YLaSi₂ [Amm2] was studied in TM, where its volume of the conventional unit cell (Z = 2) equals 185.9 Å³. CoNi₂Sn [P4/mmm] was studied in DFT (PBEsol), where its volume of the conventional unit cell equals 49.64 Å³ and its number of formula units Z equals 1. Within MACE-MPA-0 (machine-learned potential), Mn₂IrCo₂NiGa₂ [P-4m2] is found to have a volume of the conventional unit cell (8 atoms) of 101.2 Å³ and a volume per atom of 12.65 Å³. Pt4GeS5 [R-3m] was studied in PET-OMat-S (machine-learned potential), where its volume of the conventional unit cell (hexagonal axes, Z = 3) equals 496.6 Å³. Within hybrid DFT (HSE06), TiSiP [P4/nmm] is found to have a volume of the conventional unit cell (6 atoms) of 86.65 Å³. Within r2SCAN+rVV10, PbSnS₂ [Amm2] is found to have a volume of the conventional unit cell (Z = 2) of 198.1 Å³. AlB3P4 [Cm] was studied in DFT (r2SCAN), where its volume of the conventional unit cell equals 219.3 Å³, its number of formula units Z equals 2 and its volume per atom equals 13.71 Å³. Within rVV10, TaSn4S6Se4 [P3m1] is found to have a volume of the conventional unit cell (15 atoms) of 363.0 Å³. Ga₂AlBAs₄ [R3m] was studied in DFT (PBEsol), where its volume of the conventional unit cell (hexagonal axes, 24 atoms) equals 489.5 Å³. Within DFT (LDA), 2H-VSe2 [P63/mmc] is found to have a volume of the conventional unit cell of 111.0 Å³ and a number of atoms in the cell of 6. Cs₂OsO₄ [P-62m] was studied in DFT (r2SCAN), where its volume of the conventional unit cell (Z = 1) equals 141.1 Å³. Ag₃Bi₂PS₆ [P-3m1] was studied in DFT (PBEsol), where its volume of the conventional unit cell equals 240.3 Å³ and its number of formula units Z equals 1.